Computed values

Q: What does DD-RSH-CAM give for a Li interstitial defect (Li_i) in orthorhombic yttrium(III) fluoride (remark: further charges may be stable)?
A: The (0/1+) CTL above the VBM is 11.69 eV and the (0/1+) CTL below the CBM is 1.86 eV.

Task: estimate the HSE06 hybrid DFT result for Te vacancy in Zn2TeSe [P3m1] (remark: further charges may be stable).
Answer: (0/2+) CTL above the VBM 0.53 eV and (0/2+) CTL below the CBM 0.97 eV

Q: What does DD-RSH-CAM give for a missing Tl atom (VTl) in TlAlGeS3 [P21/m, monoclinic]?
A: The (1−/0) CTL above the VBM is 0.01 eV and the (1−/0) CTL below the CBM is 1.20 eV.

Task: estimate the HSE06 hybrid DFT result for interstitial H in Ag2Ga2Se3S [C2].
Answer: (1−/1+) CTL above the VBM 1.51 eV and (1−/1+) CTL below the CBM 0.14 eV

Q: What does r²SCAN with HSE06 band edges give for a Cl dopant on an O site (ClO) in ilmenite-type zinc metatitanate [R-3, rhombohedral] (remark: further charges may be stable)?
A: The (0/1+) CTL above the VBM is 3.85 eV and the (0/1+) CTL below the CBM is 0.92 eV.

Q: What does r2SCAN meta-GGA give for Ti on Si's site next to a vacancy of N in β-Si3N4 [P63/m]?
A: The (1+/3+) CTL above the VBM is -0.35 eV, the (0/1+) CTL above the VBM is 1.32 eV, the (1−/0) CTL above the VBM is 2.28 eV, the (2−/1−) CTL above the VBM is 3.45 eV and the (3−/2−) CTL above the VBM is 4.85 eV.

Task: estimate the r²SCAN+rVV10 with HSE06 band edges result for an Al dopant on a Si site (AlSi) in Cd2GeSiAs4 [I-4, tetragonal].
Answer: (1−/0) CTL above the VBM 0.02 eV and (1−/0) CTL below the CBM 0.99 eV

Q: What does DD-RSH-CAM give for a missing Ag atom (VAg) in CaAcAgTe3 [P21/m, monoclinic] (remark: further charges may be stable)?
A: The (1−/0) CTL above the VBM is 0.06 eV and the (1−/0) CTL below the CBM is 1.63 eV.